DFT results

## BaCa$_{3}$Se$_{4}$ in #123
r2SCAN+rVV10 results
ab-plane effective electron mass: 0.31 m_e
electron mass parallel to the c-axis: 1.9 m_e

## Li$_{6}$Np$_{2}$O$_{7}$ in #2
r2SCAN results
m$_{e}$*[010]: 5.0 m_e

## C$_{10}$H$_{12}$N$_{2}$OS$_{2}$ in #2
r2SCAN+rVV10 results
m$_{e}$* at 23° from [101]: 4.1 m_e
m$_{e}$* at 23° from [1−10]: 6.5 m_e
m$_{e}$* at 6° from [11−1]: 15 m_e

## C$_{6}$H$_{16}$F$_{2}$N$_{4}$O$_{2}$ in #1
r2SCAN+rVV10 results
effective mass of electrons at an angle of 14° to the crystallographic b axis: 8.6 m_e

## Ba$_{2}$B$_{2}$O$_{5}$ in #14
r2SCAN results
electron effective mass in a direction tilted 5 degrees from the perpendicular to the ab plane: 0.53 m_e
m$_{e}$*[010]: 0.59 m_e
electron effective mass at 5° from the a axis: 0.66 m_e

## EuCuScS$_{3}$ in #63
r2SCAN results
m$_{e}$* along a: 0.64 m_e
electron mass parallel to the c-axis: 1.7 m_e
m$_{e}$*[010]: 1.9 m_e

## YB$_{5}$O$_{9}$ in #14
r2SCAN results
m$_{e}$* at 8° from c: 2.4 m_e
m$_{e}$*[010]: 4.5 m_e
effective mass of electrons at an angle of 8° to the normal of the (100) plane: 12 m_e

## RbTlAu2I4 in I222
r2SCAN+rVV10 results
m$_{e}$*[010]: 0.68 m_e
m$_{e}$* along a: 0.96 m_e
electron mass parallel to the c-axis: 2.6 m_e

## PBr5 in Pbcm
r2SCAN+rVV10 results
m$_{e}$*[010]: 0.42 m_e
electron mass parallel to the c-axis: 2.5 m_e
m$_{e}$* along a: 4.0 m_e

## NaFeAlH6 in P312
r2SCAN results
ab-plane effective electron mass: 1.1 m_e
electron mass parallel to the c-axis: 1.2 m_e

## MgCrSi2O6 in C2/c
r2SCAN+U results
effective mass of electrons at an angle of 4° to the normal of the (100) plane: 2.8 m_e
m$_{e}$*[010]: 5.1 m_e
m$_{e}$* at 4° from c: 10 m_e

## NaSrAs in #189
r2SCAN+rVV10 results
ab-plane effective electron mass: 0.20 m_e
electron mass parallel to the c-axis: 0.15 m_e

## Ra$_{2}$PrBiO$_{6}$ in #148
r2SCAN results
ab-plane effective electron mass: 0.44 m_e
electron mass parallel to the c-axis: 0.45 m_e

## C$_{8}$H$_{14}$N$_{2}$O$_{9}$Sr in #15
r2SCAN+rVV10 results
electron mass parallel to the c-axis: 5.0 m_e
m$_{e}$*[010]: 18 m_e

## Ra2OBrF in P3m1
r2SCAN+rVV10 results
ab-plane effective electron mass: 0.35 m_e
electron mass parallel to the c-axis: 0.38 m_e

## TlV2(P2O7)2 in P-1
r2SCAN+U results
electron effective mass at 3° from the a axis: 1.6 m_e
electron effective mass at 3° from the normal to the ac plane: 18 m_e

## Ag$_{3}$VO$_{4}$ in #31
r2SCAN results
m$_{e}$* along a: 0.95 m_e
electron mass parallel to the c-axis: 1.1 m_e
m$_{e}$*[010]: 1.2 m_e

## KTl2Rh3F12 in R-3m
r2SCAN results
ab-plane effective electron mass: 2.7 m_e
electron mass parallel to the c-axis: 28 m_e

## Lu5Y3O12 in I212121
r2SCAN results
electron mass parallel to the c-axis: 0.49 m_e
m$_{e}$* along a: 0.50 m_e
m$_{e}$*[010]: 0.50 m_e

## Ba$_{2}$CdPuS$_{5}$ in #36
r2SCAN+rVV10 results
m$_{e}$* along a: 4.8 m_e
electron mass parallel to the c-axis: 44 m_e

## AsSe$_{2}$ in #4
r2SCAN+rVV10 results
m$_{e}$*[010]: 0.19 m_e
effective mass of electrons at an angle of 13° to the normal of the (100) plane: 1.4 m_e
m$_{e}$* at 13° from c: 1.8 m_e

## CaCrTeO$_{6}$ in #163
r2SCAN results
ab-plane effective electron mass: 33 m_e

## Nb$_{3}$SI$_{3}$Br$_{4}$ in #156
r2SCAN+rVV10 results
ab-plane effective electron mass: 4.9 m_e
electron mass parallel to the c-axis: 1.2 m_e

## PmAlH6 in R-3m
r2SCAN results
ab-plane effective electron mass: 0.24 m_e
electron mass parallel to the c-axis: 0.96 m_e